AlCuPd₂Sc₄ (R3̄m, No. 166) by DFT (r2SCAN) => energy of formation -0.6 eV per atom
C₁₉H₁₂INO (P2₁, No. 4) by hybrid DFT (HSE06) => calculated least direct gap 3.38 eV, calculated band gap with spin-orbit coupling 3.37 eV, calculated least direct gap with spin-orbit coupling 3.37 eV
CoGaPtTi (I4̄m2, No. 119) by DFT-PBEsol => volume 13 Å³ per atom
InSn (P4/mmm, No. 123), ε_[100] = -2%, uniaxial by SevenNet-0 (machine-learned potential) (remark: without LO-TO splitting) => top optical phonon 47 cm⁻¹
zinc carbodiimide (100) surface (I4̄2d, No. 122), Zn termination above CN₂ by DFT (r2SCAN) => outer atoms move out from slab middle (Zn) -1.04 Å
Ag₂GeMnS₄ (I4̄, No. 82) by DFT (r2SCAN) => nearest neighbours (Ge–S) 2.23 Å, nearest neighbours (Mn–S) 2.41 Å, nearest neighbours (Ag–S) 2.54 Å
CrLa₂O₂Se₂ (P1̄, No. 2) by DFT (r2SCAN) => hole mass (at 3° from a) 1.1 m_e, hole mass (at 19° from [01−1]) 12 m_e, hole mass (at 12° from [1−1−1]) 16 m_e
a-SnO₂–In₂O₃–Ga₂O₃ (68.4 mol% SnO₂, 17.1 mol% In₂O₃, 14.5 mol% Ga₂O₃) by r²SCAN+rVV10 (remark: a learned potential made the glass; this method failed its lab check; its conductivities tend to be low) => Allen-Feldman thermal conductivity (600 K) 0.922 W/(m K)